Crystal & Symmetry & Theory & Remark & Result \\
\hline
tetragonal HfGeS & P4/nmm, #129 & DFT-HSE06 & - & cell volume V (Z = 2) 103.8 Å³; volume per atom 17.29 Å³ \\
tetragonal Ba$_{4}$Mg$_{8}$SnBiAs$_{6}$ & I-42m, #121 & DFT-r2SCAN & - & cell volume V 1063 Å³; number of formula units Z 2 \\
orthorhombic HoCuO$_{3}$ & Pnma, #62 & r²SCAN+U & - & cell volume V (Z = 4) 212.8 Å³; volume per atom 10.64 Å³ \\
In8AlAs9 & I-4m2 & r²SCAN+rVV10 & - & cell volume V 988.2 Å³; number of atoms in the cell 36 \\
trigonal Sn$_{3}$Se$_{4}$Te$_{2}$ & P-3m1, #164 & r²SCAN+D3(BJ) & doubtful: two programs disagree under rVV10 & cell volume V (9 atoms) 254.4 Å³ \\
trigonal TiMo$_{3}$CN$_{3}$ & P3m1, #156 & SevenNet-l3i5 (machine-learned potential) & - & unit cell volume 81.98 Å³; number of formula units Z 1 \\
triclinic KGaGeSeS$_{3}$ & P1, #1 & DFT-PBEsol & - & conventional cell volume 190.6 Å³; number of formula units Z 1 \\
orthorhombic NbMnBe & Imma, #74 & DFT-r2SCAN & - & unit cell volume 155.6 Å³; number of atoms in the cell 12 \\
triclinic Na$_{3}$LiH$_{4}$Te$_{4}$ & P1, #1 & DFT-PBEsol & - & cell volume V 333.3 Å³; number of formula units Z 1 \\
InGa5As3P3 & P3m1 & PET-OMat-S+D3(BJ) (machine-learned potential) & - & cell volume V 268.8 Å³; number of formula units Z 1 \\
orthorhombic InAlPSb & Pmm2, #25 & DFT-PBE & - & unit cell volume 111.2 Å³; number of formula units Z 1 \\
trigonal HfC & P3m1, #156 & DFT-r2SCAN & - & unit cell volume (Z = 10) 314.5 Å³; volume per atom 15.73 Å³ \\